DFT results

CsInF2Cl2 [P4/mmm, #123] by HSE06+BSE → binding energy of the first direct exciton 0.879 eV, energy of the first bright exciton 4.159 eV, reflectance (589 nm) 7.738 %, RI at 589 nm 1.771